Computed values

B2 VRu, relaxed from the CsCl structure type; r2SCAN; elastic tensor component C44 103.4 GPa; polycrystalline Poisson's ratio ν (Hill average) 0.356; longitudinal sound velocity vl (polycrystalline) 6.414 km/s; S-wave velocity of the polycrystalline material 3.031 km/s; θD from the mean sound velocity 427.9 K
lanthanum nickel boride LaNi2B2 [C2/c, monoclinic]; r2SCAN; optical reflectivity R at 450 nm 48 %; optical reflectivity R at 550 nm 51 %; optical reflectivity R at 633 nm 49 %; optical reflectivity R at 650 nm 49 %
SnAgAuInBi [P3m1, trigonal]; PBEsol; volume per atom 27.7 Å³/atom
Au-Zn-Sn compound Au2Zn8Sn [C2/m, monoclinic], 119Sn Mössbauer spectrum; r2SCAN; Sn isomer shift relative to CaSnO3 or SnO2 2.91 mm/s; quadrupole splitting (QS) at the Sn site -1.12 mm/s; Vzz(Sn) 13.5 ×10²¹ V/m²; electric field gradient asymmetry η at the tin nucleus 0.08
tungsten vanadium carbide WV4C5 [P3m1, trigonal]; PBEsol+SOC; electronic density of states near the Fermi level (within about 0.2 eV) 0.613 states/eV per atom
Y-Cu-Zn compound YCu8Zn3 [P3m1, trigonal]; r2SCAN; average Bader volume per Y atom 14.2 Å^3; average Bader volume per Cu atom 13.4 Å^3; average Bader volume per Zn atom 14.3 Å^3
Cs-Au-Tl compound Cs2Au2Tl [C2/c, monoclinic]; r2SCAN; interband imaginary permittivity ε″ at 0.5 eV 27; interband imaginary permittivity ε″ at 0.75 eV 14; interband imaginary permittivity ε″ at 1 eV 11; interband imaginary permittivity ε″ at 1.25 eV 10; interband imaginary permittivity ε″ at 1.5 eV 11; interband imaginary permittivity ε″ at 2 eV 12
C10H8N2O4Zn [P-1, triclinic]; r²SCAN+rVV10; mean Bader charge on nitrogen atoms -0.74 e; mean Bader charge on hydrogen atoms 0.10 e; mean Bader charge on zinc atoms 1.42 e; mean Bader charge on carbon atoms 0.33 e; mean Bader charge on oxygen atoms -1.00 e